Simulation summary

Calculations on Ga7P2As3Sb2 (R3m) with DFT-r2SCAN yield a cell volume V (hexagonal axes, Z = 3) of 995.1 Å³.